YTe<sub>2</sub> (Immm) | r2SCAN+rVV10 | number of electrons in occupied 4d states per Y atom 2.0 | number of electrons in occupied 5s states per Te atom 1.8 | centroid of the occupied Te 5s PDOS (E<sub>F</sub> = 0) -10.62 eV | number of electrons in occupied 5p states per Te atom 4.4 | centroid of the occupied Te 5p PDOS (E<sub>F</sub> = 0) -2.19 eV
As<sub>24</sub>Ge<sub>32</sub>Te<sub>44</sub> glass | r2SCAN (remark: a learned potential made the glass) | static relative permittivity 21.653